Computed values

Task: estimate the r2SCAN+rVV10 result for Ba2PH (space group P2_1/c).
Answer: elastic constant (C44) 19.6 GPa, elastic constant (C55) 19.5 GPa, elastic constant (C66) 21.6 GPa, elastic constant (C15) 3.7 GPa, elastic constant (C25) -4.6 GPa and elastic constant (C35) 3.2 GPa